When monoclinic ordered Cs<sub>0.5</sub>Rb<sub>0.5</sub>H<sub>2</sub>N (space group Pm) ((001) biaxial strain, ε = +3%) is calculated with DFT-HSE06, the computed smallest direct gap is 3.232 eV.

When Mg2Hg2S3Se (space group Cmm2) is calculated with GAM, the computed smallest direct gap is 1.050 eV.

We ran DFT-r2SCAN on Rb2NaInBr4 (space group P2/m) and found that its computed smallest direct gap is 3.331 eV.

When tetragonal Au<sub>2</sub>ZnSiS<sub>4</sub> (space group I-4) is calculated with DD-RSH-CAM, the computed smallest direct gap is 1.889 eV.

We ran GW (G₀W₀@r2SCAN) on orthorhombic PbHg<sub>4</sub>S<sub>5</sub> (space group Imm2) and found that its computed smallest direct gap is 1.507 eV.

We ran evGW0@r2SCAN on monoclinic magnesium metastannate (space group C2/m) and found that its computed smallest direct gap is 4.758 eV.

When orthorhombic MgCd<sub>2</sub>S<sub>3</sub> (space group Immm) is calculated with DFT-HSE06, the computed smallest direct gap is 1.727 eV.

We ran sX-LDA on orthorhombic silver tricyanomethanide (space group Ima2) and found that its computed smallest direct gap is 4.463 eV.

We ran DFT-HSE06 on monoclinic LiLu<sub>2</sub>NbO<sub>6</sub> (space group P2<sub>1</sub>/c) ((010) biaxial strain, ε = +1.6%) and found that its computed smallest direct gap is 5.309 eV, its energy relative to the unstrained cell is 2.973 meV/atom and its mean in-plane stress, positive in tension is 2.517 GPa.

We ran GLLB-SC on InGaAl4P6 (space group P3m1) (under biaxial strain of -3% in the (0001) plane, other dimensions fixed) and found that its computed smallest direct gap is 2.543 eV.

When monoclinic RbKAuAs (space group P2<sub>1</sub>/m) is calculated with DFT-HSE06, the computed smallest direct gap is 1.607 eV.

We ran GW (G₀W₀@HSE06) on monoclinic AgZnAlS<sub>3</sub> (space group Cm) and found that its computed smallest direct gap is 3.010 eV.